First-principles data

r²SCAN+SOC run on Sc2Ag4Cu2B (space group I4/mmm) finished: volume of the unit cell = 288.4 Å³, number of formula units Z = 2